Computed values

Crystal; Space group; Method; Result
Cs₂SrZn₂S₄ (cesium strontium zinc sulfide); No. 12; r²SCAN+rVV10; "effective mass of holes in the b direction 0.47 m_0; hole effective mass along a direction 30° from [101] 12 m_0"
TlPbMnCl5; C2/c; r²SCAN+U+rVV10; "hole eff. mass (7° from c) 1.8 m_0; hole effective mass at 7° from the normal to the bc plane 8.0 m_0; effective mass of holes in the b direction 8.8 m_0"
BaSn3S4; Pm; r²SCAN+rVV10; "hole effective mass at 10 degrees from the direction perpendicular to the ab plane 2.8 m_0; hole mass m_h (⊥ to that direction) 0.31 m_0"
C₁₈H₂₂N₂O₁₀; No. 2; r²SCAN+rVV10; "m_h at 2° to [100] 1.5 m_0; hole effective mass along a direction 15° from [011̄] 5.6 m_0; hole effective mass along a direction 19° from [111] 49 m_0"
BiCrTeO₆; No. 163; r²SCAN+U; "hole effective mass m_h* in the (001) plane 5.2 m_0; effective mass of holes in the c direction 3.6 m_0"
In₃CrF₆ (indium chromium fluoride); No. 128; r²SCAN+U; "hole effective mass m_h* in the (001) plane 2.0 m_0; effective mass of holes in the c direction 2.0 m_0"
C2H12FN6O3P; Cm; r²SCAN+rVV10; "effective mass of holes in the b direction 1.9 m_0; effective mass of holes in the c direction 3.0 m_0"
Na₂SrV₃O₉ (sodium strontium vanadium oxide); No. 14; r²SCAN+U; m_h at 2° to [100] 15 m_0
La₂NHTe; No. 119; r2SCAN; "hole effective mass m_h* in the (001) plane 0.76 m_0; effective mass of holes in the c direction 40 m_0"
La₂MnN₃ (lanthanum manganese nitride); No. 71; r2SCAN; "effective mass of holes in the c direction 1.0 m_0; hole effective mass along a 1.5 m_0; effective mass of holes in the b direction 1.8 m_0"
C₈H₁₅Cl₃N₂O₄; No. 4; r²SCAN+rVV10; "hole effective mass along a 5.5 m_0; effective mass of holes in the b direction 17 m_0"
SrZrO₃ (strontium zirconium oxide); No. 127; r2SCAN; "hole effective mass m_h* in the (001) plane 2.8 m_0; effective mass of holes in the c direction 0.96 m_0"
La₂OTe₂; No. 72; r²SCAN+rVV10; "effective mass of holes in the c direction 0.23 m_0; hole effective mass along a 1.1 m_0; effective mass of holes in the b direction 1.3 m_0"
Sn₂P₂O₇; No. 2; r²SCAN+rVV10; "m_h at 22° to [100] 0.83 m_0; hole effective mass along a direction 26° from [110] 1.0 m_0; hole effective mass along a direction 15° from [011] 5.5 m_0"
SrBi6O4(PO4)4; P-1; r2SCAN; "hole effective mass along a direction 23° from [101] 3.9 m_0; hole effective mass along a direction 8° from [101̄] 5.5 m_0; m_h* (12° from b) 7.6 m_0"
NaPr(SeO4)2; P-1; r2SCAN; "hole effective mass along a direction 20° from [111̄] 3.6 m_0; hole effective mass along a direction 12° from [011] 5.0 m_0; m_h at 20° to [100] 25 m_0"
NaAsF₄; No. 14; r²SCAN+rVV10; "effective mass of holes in the b direction 3.8 m_0; hole effective mass along a direction 4° from [101̄] 4.3 m_0; effective mass of holes in the [101] direction 6.3 m_0"
RbPaBi₂ intermetallic; No. 166; r²SCAN+rVV10; "hole effective mass m_h* in the (001) plane 1.1 m_0; effective mass of holes in the c direction 7.8 m_0"
RbLiMg(BH₄)₄; No. 41; r2SCAN; "hole effective mass along a 4.2 m_0; effective mass of holes in the b direction 6.2 m_0; effective mass of holes in the c direction 9.3 m_0"
NaMgHgF₅ (sodium magnesium mercury fluoride); No. 15; r2SCAN; "hole eff. mass (13° from c) 6.2 m_0; effective mass of holes in the b direction 20 m_0; hole effective mass at 13° from the normal to the bc plane 28 m_0"
Fe(NH₃)₂PO₄; No. 62; r²SCAN+U; "hole effective mass along a 19 m_0; effective mass of holes in the b direction 23 m_0; effective mass of holes in the c direction 30 m_0"
C14H6Br2O2; P-1; r²SCAN+rVV10; "hole effective mass along a direction 3° from [101̄] 2.9 m_0; hole effective mass along a direction 23° from [101] 6.4 m_0"
FrMnGaF₆ (francium manganese gallium fluoride); No. 74; r²SCAN+U; effective mass of holes in the b direction 23 m_0
FeSn₂Te₂F₂; No. 115; r2SCAN; "hole effective mass m_h* in the (001) plane 2.4 m_0; effective mass of holes in the c direction 6.0 m_0"
LiNb₃O₈ (lithium niobium oxide); No. 63; r2SCAN; "hole effective mass along a 3.1 m_0; effective mass of holes in the c direction 5.4 m_0"
TcP2O7; P21; r2SCAN; "m_h at 10° to [100] 4.3 m_0; effective mass of holes in the b direction 7.6 m_0; hole effective mass at 10 degrees from the direction perpendicular to the ab plane 17 m_0"
Rb2PuO2F4; C2/m; r2SCAN; effective mass of holes in the b direction 29 m_0
GdErH2I4; P-6m2; r²SCAN+rVV10; "hole effective mass m_h* in the (001) plane 1.4 m_0; effective mass of holes in the c direction 1.1 m_0"
Na₂TeF₆; No. 162; r2SCAN; "hole effective mass m_h* in the (001) plane 4.3 m_0; effective mass of holes in the c direction 2.9 m_0"
AgBSe2; P21; r²SCAN+rVV10; "effective mass of holes in the b direction 1.0 m_0; hole effective mass along a direction 2° from [101̄] 2.1 m_0; hole effective mass along a direction 14° from [101] 3.9 m_0"
KTlHgSe2; Pccm; r²SCAN+rVV10; "effective mass of holes in the b direction 0.70 m_0; hole effective mass along a 1.1 m_0; effective mass of holes in the c direction 1.9 m_0"
FrAgPuS₃ (francium silver plutonium sulfide); No. 63; r²SCAN+rVV10; "effective mass of holes in the c direction 0.72 m_0; hole effective mass along a 3.7 m_0; effective mass of holes in the b direction 22 m_0"